MACE-MPA-0 (machine-learned potential) gives Cu4ZnAl (space group C2/m) a unit-cell volume of 152.0 Å³ and a number of atoms in the cell of 12. DFT (r2SCAN) gives Ba<sub>2</sub>GeP<sub>2</sub> (space group P2<sub>1</sub>/c) a unit-cell volume of 599.4 Å³ and a number of formula units Z of 4. DFT (r2SCAN) gives WGeAs (space group C2/m) a unit-cell volume of 202.8 Å³ and a number of atoms in the cell of 12. DFT (r2SCAN) predicts that Rb<sub>4</sub>H<sub>4</sub>TeS<sub>3</sub> (space group Cm) has a unit-cell volume (Z = 2) of 629.7 Å³ and a volume per atom of 26.24 Å³. DFT (r2SCAN) predicts that ZrO2 (space group P42/nmc) has a unit-cell volume of 67.84 Å³ and a number of atoms in the cell of 6. DFT (r2SCAN) predicts that Sr<sub>3</sub>Ti<sub>2</sub>Ge(BO<sub>3</sub>)<sub>6</sub> (space group P-1) has a unit-cell volume (Z = 1) of 333.3 Å³. DFT (PBEsol) gives BaCd<sub>2</sub>Pb<sub>3</sub>S<sub>6</sub> (space group C2/m) a unit-cell volume (Z = 2) of 590.2 Å³. r2SCAN+rVV10 predicts that β-hafnium nitride bromide has a unit-cell volume (hexagonal axes) of 329.8 Å³, a number of formula units Z of 6 and a volume per atom of 18.32 Å³. DFT (r2SCAN) gives LaRu<sub>2</sub>C<sub>2</sub> (space group Fddd) a unit-cell volume (40 atoms) of 564.4 Å³. DFT (r2SCAN) predicts that InGaSbP (space group R3m) has a unit-cell volume (hexagonal axes) of 326.8 Å³ and a number of atoms in the cell of 12. hybrid DFT (HSE06) predicts that K<sub>3</sub>BP<sub>2</sub> (space group C2/c) has a unit-cell volume of 703.7 Å³ and a number of formula units Z of 4. MACE-MPA-0 (machine-learned potential) gives gamma titanium aluminide a unit-cell volume of 32.30 Å³ and a number of atoms in the cell of 2.